Computed values

Crystal	Symmetry	Method	Remark	Result
orthorhombic CrP2F	Cmcm, orthorhombic	r²SCAN	has imaginary modes	most imaginary phonon frequency -58 cm-1; highest phonon frequency 477 cm-1
tetragonal K2TeBr6	-	r2SCAN+rVV10	has imaginary modes	most imaginary phonon frequency -21 cm-1; highest phonon frequency 225 cm-1; highest longitudinal phonon frequency at gamma 225 cm-1
GeTa(PO4)3	R3c	r²SCAN	has imaginary modes	most imaginary phonon frequency -43 cm-1; highest phonon frequency 1291 cm-1
tetragonal TiNbN2	P4/mmm, tetragonal	r²SCAN	has imaginary modes	most imaginary phonon frequency -160 cm-1; highest phonon frequency 623 cm-1
orthorhombic Cu2C2N3H2Cl2	Imma, orthorhombic	r²SCAN	has imaginary modes	most imaginary phonon frequency -91 cm-1
orthorhombic La2Ti2O7	Cmc21, orthorhombic	r²SCAN	has imaginary modes	most imaginary phonon frequency -91 cm-1; highest phonon frequency 838 cm-1; highest longitudinal phonon frequency at gamma 832 cm-1
orthorhombic Y2MnSbO7	Imma, orthorhombic	r2SCAN+U	has imaginary modes	most imaginary phonon frequency -154 cm-1
monoclinic SiAsS3	C2/m, monoclinic	r2SCAN+rVV10	has imaginary modes	most imaginary phonon frequency -108 cm-1; highest phonon frequency 584 cm-1
cubic Ag3BiO4	P-43n, cubic	r²SCAN	has imaginary modes	most imaginary phonon frequency -117 cm-1